β-O3U / HSE06 / unit cell volume (Z = 10): 618.4 Å³
LiHfPd2Sb2 (I-42d) / PBE / unit-cell volume (24 atoms): 505.9 Å³ / volume per atom: 21.08 Å³
KLiTe (P4/nmm) / PET-OMat-S (machine-learned potential) / volume of the conventional unit cell: 182.6 Å³ / number of formula units Z: 2
β-MoGe2 (I4/mmm) / LDA / unit cell volume: 87.24 Å³ / number of formula units Z: 2
cubic double perovskite MgO6Sr2Te / PBE / cell volume V: 514.7 Å³ / number of formula units Z: 4 / volume per atom: 12.87 Å³
NpPaS6Sr2 (P21/c) / r²SCAN+rVV10 / volume of the conventional unit cell: 529.8 Å³ / number of formula units Z: 2
AgInSe2 (P21) / r2SCAN / unit cell volume: 452.1 Å³ / number of formula units Z: 4
Mg4Pd15Te (P4/mmm) / r2SCAN / unit cell volume: 309.4 Å³ / number of atoms in the cell: 20 / volume per atom: 15.47 Å³
CaO6V2 (C2/m) / PET-MAD-S 1.6 (machine-learned potential) / unit cell volume: 276.5 Å³ / number of atoms in the cell: 18
WHfS4 (I-4) / PBEsol / unit cell volume: 267.1 Å³ / number of atoms in the cell: 12
C7GeSi7Sn (P3m1) / PBE / volume of the conventional unit cell (16 atoms): 195.3 Å³
cubic double perovskite AlO6Sr2Ta / PET-OMat-S (machine-learned potential) / unit cell volume: 485.8 Å³ / number of atoms in the cell: 40
TaW4Ru4 (I4/mmm) / HSE06 / cell volume V (Z = 2): 274.4 Å³
Fe9HfZr2 (R-3m) / PET-OMat-S (machine-learned potential) / volume of the conventional unit cell (hexagonal axes): 494.5 Å³ / number of formula units Z: 3
LiTa4Os5 (C2/m) / r2SCAN / volume of the conventional unit cell: 306.4 Å³ / number of formula units Z: 2
FeO2Tl (R-3c) / r²SCAN+U / cell volume V (hexagonal axes): 774.7 Å³ / number of formula units Z: 12
Au2CaS4Zr (Pc) / SevenNet-l3i5 (machine-learned potential) / conventional cell volume (Z = 2): 379.6 Å³
η2-AlCu (C2/m) / LDA / volume of the conventional unit cell (20 atoms): 263.6 Å³ / volume per atom: 13.18 Å³
AsGa2N (R3m) / PET-OMat-S (machine-learned potential) / cell volume (hexagonal axes): 415.6 Å³ / number of atoms in the cell: 24
KCuVO3 (C2/c) / PBE+U / cell volume (24 atoms): 396.5 Å³
AsCuGeTe (R3m) / PET-MAD-S 1.6 (machine-learned potential) / unit cell volume (hexagonal axes): 296.5 Å³ / number of formula units Z: 3
AgBHg2Se4 (Pmn21) / r2SCAN / cell volume: 385.3 Å³ / number of formula units Z: 2 / volume per atom: 24.08 Å³
GeSb2Se2Te2 (R-3m) / PBEsol / unit-cell volume (hexagonal axes, 21 atoms): 552.4 Å³ / volume per atom: 26.31 Å³
Bi2ITe (R-3m) / PBE+D3(BJ) / volume of the unit cell (hexagonal axes): 878.6 Å³ / number of formula units Z: 6